DFT results

According to MACE-MPA-0 (machine-learned potential), SrCaNb2O6 (space group P4/mmm) has a cell volume of 133.7 Å³ and a number of formula units Z of 1.
At the PW91 level, Fe2Ni (space group Fd-3m) shows a cell volume of 283.9 Å³ and a number of atoms in the cell of 24.
At the r2SCAN+rVV10 level, FeNb3Se8 (space group P-3m1) shows a cell volume (12 atoms) of 265.7 Å³ and a volume per atom of 22.14 Å³.
At the PET-OMAD-S (machine-learned potential) level, ordered Mg0.5Zn0.5Sc (space group Fm-3m) shows a cell volume of 319.5 Å³ and a number of atoms in the cell of 16.
At the r2SCANh level, GaB2P3 (space group P3m1) shows a cell volume of 85.42 Å³ and a number of formula units Z of 1.
According to revTPSS, MgTlO6I (space group P312) has a cell volume (Z = 1) of 111.3 Å³.
According to rev-vdW-DF2, ordered W0.5Mo0.5S2 (space group P-6m2) has a cell volume of 107.6 Å³ and a number of atoms in the cell of 6.
According to TPSS, CdZrNi2 (space group P4/mmm) has a cell volume of 62.61 Å³ and a number of atoms in the cell of 4.